DFT results

| formula | space group | theory | remark | result |
|---|---|---|---|---|
| Sr₃Y₂UN₆ | No. 12 | DFT-r2SCAN | - | ΔE_hull 0.0 meV atom⁻¹; energy of cohesion 5.51 eV atom⁻¹; crystal density 6.53 g/cm³; energy of formation including the spin-orbit interaction -1.541 eV atom⁻¹ |
| Sr₃MnTa₂O₉ | No. 164 | r2SCAN+U | - | ΔE_hull 0.0 meV atom⁻¹; crystal density 6.86 g/cm³; energy of formation including the spin-orbit interaction -3.226 eV atom⁻¹ |
| C₈H₄Cl₂N₂ | No. 15 | r2SCAN+rVV10 | - | ΔE_hull 291 meV atom⁻¹; energy of cohesion 5.20 eV atom⁻¹; crystal density 1.76 g/cm³ |
| Na₃SiH₇ | No. 12 | DFT-r2SCAN | - | ΔE_hull 17 meV atom⁻¹; energy of cohesion 2.35 eV atom⁻¹; crystal density 1.44 g/cm³ |
| C₁₀H₁₈CdO₉ | No. 15 | r2SCAN+rVV10 | - | ΔE_hull 82 meV atom⁻¹; energy of cohesion 4.53 eV atom⁻¹; crystal density 1.95 g/cm³ |
| Ba₂ThF₈ | No. 139 | DFT-r2SCAN | - | ΔE_hull 44 meV atom⁻¹; energy of cohesion 5.84 eV atom⁻¹; crystal density 4.84 g/cm³; energy of formation including the spin-orbit interaction -4.286 eV atom⁻¹ |
| Ba3Ti2O7 | I4/mmm | DFT-r2SCAN | - | ΔE_hull 7 meV atom⁻¹; energy of cohesion 6.28 eV atom⁻¹; crystal density 6.01 g/cm³ |
| Sr₂Cu₂GaAlO₇ | No. 46 | r2SCAN+U | - | ΔE_hull 74 meV atom⁻¹; crystal density 5.29 g/cm³ |
| Ti₅V(PO₄)₆ | No. 1 | r2SCAN+U | - | ΔE_hull 51 meV atom⁻¹; crystal density 3.24 g/cm³ |
| CsNiVBr6 | C2 | r2SCAN+U+rVV10 | - | ΔE_hull 64 meV atom⁻¹; crystal density 3.93 g/cm³ |
| TlAg₂AuF₈ | No. 2 | DFT-r2SCAN | - | ΔE_hull 32 meV atom⁻¹; energy of cohesion 3.01 eV atom⁻¹; crystal density 7.13 g/cm³; energy of formation including the spin-orbit interaction -1.483 eV atom⁻¹ |
| Ca₂CoWO₆ | No. 146 | r2SCAN+U | - | ΔE_hull 27 meV atom⁻¹; crystal density 5.88 g/cm³ |
| Tl₂SbI₅ | No. 12 | r2SCAN+rVV10 | - | ΔE_hull 88 meV atom⁻¹; energy of cohesion 2.32 eV atom⁻¹; crystal density 5.59 g/cm³; energy of formation including the spin-orbit interaction -0.421 eV atom⁻¹ |
| Na₃Ba₃As₂P | No. 189 | r2SCAN+rVV10 | - | ΔE_hull 5 meV atom⁻¹; energy of cohesion 3.24 eV atom⁻¹; crystal density 4.17 g/cm³ |
| Cu3RhO6 | R3 | DFT-r2SCAN | - | ΔE_hull 58 meV atom⁻¹; energy of cohesion 4.11 eV atom⁻¹; crystal density 6.65 g/cm³ |
| SnNb₂O₆ | No. 146 | DFT-r2SCAN | - | ΔE_hull 29 meV atom⁻¹; energy of cohesion 6.24 eV atom⁻¹; crystal density 5.31 g/cm³; energy of formation including the spin-orbit interaction -2.555 eV atom⁻¹ |
| NaFeTiS₃ | No. 11 | DFT-r2SCAN | - | ΔE_hull 10 meV atom⁻¹; energy of cohesion 4.46 eV atom⁻¹; crystal density 3.25 g/cm³ |
| CuMnPu₂O₈ | No. 65 | r2SCAN+U | - | ΔE_hull 177 meV atom⁻¹; crystal density 8.44 g/cm³ |
| PrTmS₃ | No. 11 | DFT-r2SCAN | 4f levels left out | ΔE_hull 8 meV atom⁻¹; crystal density 5.86 g/cm³ |
| RbK₂CoO₄ | No. 121 | r2SCAN+U | - | ΔE_hull 88 meV atom⁻¹; crystal density 3.21 g/cm³ |
| Ba₂In₂O₅ | No. 123 | DFT-r2SCAN | - | ΔE_hull 44 meV atom⁻¹; energy of cohesion 4.84 eV atom⁻¹; crystal density 6.55 g/cm³ |
| Cs₂AgScBr₆ | No. 225 | r2SCAN+rVV10 | - | ΔE_hull 0.0 meV atom⁻¹; energy of cohesion 3.54 eV atom⁻¹; crystal density 4.59 g/cm³ |
| KCdNpCl₆ | No. 163 | r2SCAN+U | - | ΔE_hull 49 meV atom⁻¹; crystal density 3.48 g/cm³ |
| Rb₄La₃BiS₈ | No. 166 | r2SCAN+rVV10 | - | ΔE_hull 0.0 meV atom⁻¹; energy of cohesion 4.57 eV atom⁻¹; crystal density 4.26 g/cm³; energy of formation including the spin-orbit interaction -1.854 eV atom⁻¹ |